DFT results

Within HSE06, a random substitutional alloy of Cu$_2$ZnGe$_{0.5}$Sn$_{0.5}$S$_4$ in #121 is found to have a gaps to the conduction edge at other points (zone-boundary point k = (0.5, 0.5, 0)) of 1.70 eV.
A random alloy of Ba0.35Ca0.65MoO4 in I41/a was studied in HSE06, where its gaps to the conduction edge at other points (near k = (0.38, 0.36, 1)) equals 5.34 eV.
A random substitutional alloy of Sr$_x$Ba$_{1-x}$WO$_4$ (x = 0.25) in #88 was studied in HSE06, where its gaps to the conduction edge at other points (near k = (0.36, 0.54, 0)) equals 6.37 eV and its gaps to the conduction edge at other points (near k = (0.3, 0.06, 1)) equals 6.53 eV.